DFT results

Calculations on MgBe₂Br₆ (C2/c) with r2SCAN+rVV10 yield a volume of the unit cell of 965.5 Å³ and a number of formula units Z of 4.

Calculations on Ba2AuCuAl6 (R-3m) with DFT (r2SCAN) yield a volume of the unit cell (hexagonal axes) of 702.5 Å³ and a number of atoms in the cell of 30.

Calculations on BaNiF₄ (Cmc2₁) with r2SCAN+U yield a volume of the unit cell (Z = 4) of 350.2 Å³.

Calculations on Zr3Zn4Si2 (P-62m) with r2SCAN+SOC yield a volume of the unit cell (Z = 1) of 148.0 Å³.

With DFT (r2SCAN), we obtain for ThCd₃ (P6₃/mmc) a volume of the unit cell of 198.7 Å³ and a number of atoms in the cell of 8.

Calculations on HfTiO₄ (P4̄m2) with DFT-PBEsol yield a volume of the unit cell of 61.46 Å³ and a number of atoms in the cell of 6.

Calculations on SrRu₂GeAs (I4mm) with hybrid DFT (HSE06) yield a volume of the unit cell of 189.9 Å³, a number of formula units Z of 2 and a volume per atom of 18.99 Å³.

Calculations on BiSbTe3 (R3m) with PBE+D3(BJ) yield a volume of the unit cell (hexagonal axes) of 487.8 Å³ and a number of formula units Z of 3.

With MACE-MPA-0 (machine-learned potential), we obtain for Cs₃MoO₃H₃ (R3) a volume of the unit cell (hexagonal axes) of 641.8 Å³ and a number of atoms in the cell of 30.

With DFT (r2SCAN), we obtain for Be₂GeSiP₄ (I4̄) a volume of the unit cell of 273.6 Å³ and a number of formula units Z of 2.

Calculations on KCaYF₆ (P6̄) with DFT-PBEsol yield a volume of the unit cell (9 atoms) of 117.3 Å³.

Calculations on NaPtAg (F4̄3m) with DFT (r2SCAN) yield a volume of the unit cell of 258.8 Å³, a number of atoms in the cell of 12 and a volume per atom of 21.57 Å³.

Calculations on wurtzite GaAs (P63mc) with PBEsol+D3 yield a volume of the unit cell of 91.18 Å³, a number of formula units Z of 2 and a volume per atom of 22.80 Å³.

With optPBE-vdW, we obtain for W₂STe₃ (P3̄m1) a volume of the unit cell of 297.2 Å³ and a number of formula units Z of 2.

With DFT-PBEsol, we obtain for MoFe₂AuN (P4/mmm) a volume of the unit cell of 60.90 Å³ and a number of formula units Z of 1.

With DFT (r2SCAN), we obtain for Be₃Ti₃N₅ (R3m) a volume of the unit cell (hexagonal axes) of 274.2 Å³, a number of formula units Z of 3 and a volume per atom of 8.310 Å³.

Calculations on Y₂AuGe (Amm2) with AM05 yield a volume of the unit cell (Z = 2) of 183.7 Å³ and a volume per atom of 22.96 Å³.

With DFT (r2SCAN), we obtain for TlAuS₂ (Cmcm) a volume of the unit cell (Z = 4) of 485.1 Å³ and a volume per atom of 30.32 Å³.

Calculations on NaCd₁₄In (Amm2) with DFT (r2SCAN) yield a volume of the unit cell of 713.6 Å³ and a number of formula units Z of 2.

With GFN1-xTB (tight binding), we obtain for α-Si₃N₄ (P31c) a volume of the unit cell of 320.1 Å³ and a number of atoms in the cell of 28.

Calculations on 1T-PtS₂ (P3̄m1) with rev-vdW-DF2 yield a volume of the unit cell (3 atoms) of 54.40 Å³ and a volume per atom of 18.13 Å³.

Calculations on BaPtSb (P6̄m2) with DFT-PBE yield a volume of the unit cell (Z = 1) of 91.15 Å³.

Calculations on In₃S₄ (Cmmm) with DFT (r2SCAN) yield a volume of the unit cell of 318.2 Å³ and a number of atoms in the cell of 14.

With DFT (LDA), we obtain for GeSiC (P3m1) a volume of the unit cell (6 atoms) of 80.72 Å³ and a volume per atom of 13.45 Å³.